Computed values

RbNb2PSe10 in Pc, no. 7 | r2SCAN+rVV10 | elastic constant (C46) -1.6 GPa